Calculated properties

compound & symmetry & functional & result \\
\hline
hafnium titanium nitride HfTi$_3$N$_4$ & Cmmm, #65 & PBEsol & volume of the conventional unit cell 157.9 Å³; number of formula units Z 2 \\
PtAu2 & P-3m1 & r²SCAN & conventional cell volume (Z = 1) 49.98 Å³ \\